DFT results

Calculations on the (100) face of K5H4F (space group #71) (3.9 Å thin film) with HSE06 hybrid DFT yield a surface electron affinity of 0.75 eV.